[PBE+D3(BJ)] SnSSe (Pm): atomic volume = 24 A^3/atom